Simulation summary

triclinic C$_{16}$H$_{16}$N$_2$S$_4$ [No. 2] was studied in r2SCAN+D3(BJ), where its unit cell volume (Z = 1) equals 401.0 Å³. tetragonal Mn$_4$WTi$_5$ [No. 123] was studied in r2SCAN, where its unit cell volume equals 136.1 Å³ and its number of atoms in the cell equals 10. Within r2SCAN+rVV10, rhombohedral ZnSi$_4$P$_4$Br$_2$ [No. 166] is found to have a unit cell volume (hexagonal axes) of 716.1 Å³ and a number of atoms in the cell of 33. Within LDA, tetragonal SnPtBaGe$_2$ [No. 107] is found to have a unit cell volume of 223.8 Å³ and a number of atoms in the cell of 10. TiIrP [P63mc] was studied in r2SCAN, where its unit cell volume equals 88.26 Å³ and its number of formula units Z equals 2. rhombohedral Mg$_2$PoI$_2$ [No. 166] was studied in HSE06+D3, where its unit cell volume (hexagonal axes) equals 452.9 Å³, its number of atoms in the cell equals 15 and its volume per atom equals 30.19 Å³. Within r2SCAN, orthorhombic SnPtPd$_4$P [No. 51] is found to have a unit cell volume (Z = 2) of 219.1 Å³. rhombohedral Ga$_3$In$_2$As$_5$ [No. 160] was studied in PET-MAD-S 1.6 (machine-learned potential), where its unit cell volume (hexagonal axes) equals 752.4 Å³ and its number of formula units Z equals 3. Within r2SCAN+rVV10, trigonal Al$_6$Si$_6$B$_7$N$_7$Se$_6$ [No. 143] is found to have a unit cell volume (32 atoms) of 559.0 Å³. Within PET-MAD-S 1.6 (machine-learned potential), B6NP5 [P3m1] is found to have a unit cell volume (Z = 1) of 129.4 Å³. Sc5Hf [Amm2] was studied in r2SCAN, where its unit cell volume equals 291.5 Å³ and its number of atoms in the cell equals 12. Within PBEsol, monoclinic AlIn$_4$As$_3$Sb$_2$ [No. 8] is found to have a unit cell volume (20 atoms) of 588.0 Å³. monoclinic VCuRb$_2$O$_4$ [No. 15] was studied in r2SCAN, where its unit cell volume (32 atoms) equals 635.8 Å³. Within AM05, Li2YBiTe4 [P2/m] is found to have a unit cell volume (8 atoms) of 228.0 Å³. Within r2SCAN, Mo2GaSi3 [P4mm] is found to have a unit cell volume (Z = 1) of 83.04 Å³ and a volume per atom of 13.84 Å³. trigonal Sc$_2$CHF [No. 156] was studied in r2SCAN+rVV10, where its unit cell volume (5 atoms) equals 56.95 Å³. Within LDA, monoclinic ordered Sn$_{0.5}$Ge$_{0.5}$Se [No. 6] is found to have a unit cell volume of 96.60 Å³, a number of atoms in the cell of 4 and a volume per atom of 24.15 Å³. Within PET-OMAD-S (machine-learned potential), monoclinic Al$_3$GaSc$_2$N$_6$ [No. 12] is found to have a unit cell volume (24 atoms) of 227.1 Å³ and a volume per atom of 9.464 Å³. HgH4Se [P-1] was studied in r2SCAN+rVV10, where its unit cell volume (Z = 2) equals 181.1 Å³. orthorhombic GeSbSe [No. 52] was studied in HSE06+D3, where its unit cell volume (Z = 8) equals 664.6 Å³ and its volume per atom equals 27.69 Å³. Within PBEsol, tetragonal Zn$_5$Pt$_{11}$Pd$_8$ [No. 123] is found to have a unit cell volume of 347.5 Å³, a number of formula units Z of 1 and a volume per atom of 14.48 Å³. Ba2DyAg5S6 [C2/m] was studied in r2SCAN, where its unit cell volume (Z = 2) equals 651.0 Å³. Within r2SCAN, rhombohedral HfSc$_6$N$_6$ [No. 148] is found to have a unit cell volume (hexagonal axes) of 482.4 Å³ and a number of formula units Z of 3. tetragonal Be$_2$Li$_2$CTe [No. 99] was studied in PW91, where its unit cell volume (Z = 1) equals 79.48 Å³. Within PBEsol, Co4HfNbSi4 [Cmmm] is found to have a unit cell volume of 254.5 Å³ and a number of atoms in the cell of 20. Within r2SCAN, rhombohedral ordered Mg$_{0.5}$Cd$_{0.5}$O [No. 160] is found to have a unit cell volume (hexagonal axes, 12 atoms) of 167.4 Å³ and a volume per atom of 13.95 Å³. Within PET-OMat-S (machine-learned potential), RbCuScN2 [P-4m2] is found to have a unit cell volume (5 atoms) of 95.29 Å³. Within PBEsol, orthorhombic Al$_2$GaP$_3$ [No. 44] is found to have a unit cell volume of 244.2 Å³ and a number of atoms in the cell of 12. trigonal Lu$_2$LaNO$_2$ [No. 164] was studied in MACE-MPA-0 (machine-learned potential), where its unit cell volume (Z = 1) equals 85.44 Å³. Within PET-MAD-S 1.6+D3(BJ) (machine-learned potential), rhombohedral YCsF$_4$ [No. 166] is found to have a unit cell volume (hexagonal axes) of 326.9 Å³, a number of atoms in the cell of 18 and a volume per atom of 18.16 Å³. Within r2SCAN+rVV10, orthorhombic Ga$_2$GeTe [No. 31] is found to have a unit cell volume (Z = 2) of 210.2 Å³. rhombohedral AlGaO$_3$ [No. 155] was studied in r2SCAN, where its unit cell volume (hexagonal axes, 30 atoms) equals 272.1 Å³.